Simulation summary

We ran PBE on Mn₂Au [P6/mmm] and found that its energy of formation is 0.13 eV per atom.
We ran PBE on Pb₃CdTe₄ [R-3m] (remark: doubtful: it includes the strain energy of another functional's geometry) and found that its energy of formation is -0.36 eV per atom.
We ran MACE-MPA-0 (machine-learned potential) on β-Li₃Sb and found that its energy of formation is -0.64 eV per atom.
We ran PBE on BaNiMn₂O₆ [C2/m] and found that its energy of formation is -1.83 eV per atom.
When Ti₂Fe₂GeAs [Pmc2₁] is calculated with r2SCAN, the energy of formation is -0.59 eV per atom.
When Mg₃NF₃ [Pm-3m] is calculated with r²SCAN+rVV10, the energy of formation is -2.85 eV per atom.
We ran PET-OMat-S (machine-learned potential) on KAlGe [P4/nmm] and found that its energy of formation is -0.20 eV per atom.
We ran vdW-DF-cx on Li₂PdH₂ [I4/mmm] and found that its energy of formation is -0.42 eV per atom.
We ran HSE06 on Ag₇(PO₄)Te₂ [R3] and found that its energy of formation is -0.67 eV per atom.
We ran r2SCAN on UON [P42/mmc] and found that its energy of formation is -2.60 eV per atom.
We ran r2SCAN on Bi₂Sb₂Se₃ [R-3m] and found that its energy of formation is -0.30 eV per atom.
When B₂C₂O₇ [R32] is calculated with r2SCAN, the energy of formation is -1.80 eV per atom.
We ran r2SCAN on Al₂CO [Pmc2₁] and found that its energy of formation is -1.44 eV per atom.
When Gd₃Pt₅Se [I4/mmm] is calculated with r2SCAN, the energy of formation is -1.30 eV per atom.
When ErPdPb [P-62m] is calculated with PBE, the energy of formation is -0.70 eV per atom.
When NiMnO₂(OH)₂ [Fdd2] is calculated with r2SCAN, the energy of formation is -1.47 eV per atom.
When PbThO₃ [C2/m] (no spin) is calculated with r²SCAN+rVV10, the energy of formation is -2.93 eV per atom.
We ran PBE on Cs2SiSe3 [C2/m] and found that its energy of formation is -1.02 eV per atom.
We ran PET-OMat-S (machine-learned potential) on C15 HfW2 [Fd-3m] and found that its energy of formation is -0.15 eV per atom.
We ran r2SCAN on BaSrNF [R3m] and found that its energy of formation is -2.01 eV per atom.
When CaBe2O3 [Cmc21] is calculated with HSE06, the energy of formation is -2.87 eV per atom.
When Rb₂CuGaP₂ [Pmmn] is calculated with r²SCAN+rVV10, the energy of formation is -0.47 eV per atom.
We ran PET-OMAD-S (machine-learned potential) on TaTiC₂ [R-3m] and found that its energy of formation is -0.88 eV per atom.
We ran r²SCAN+rVV10 on BiGaO3 [Pcca] and found that its energy of formation is -1.74 eV per atom.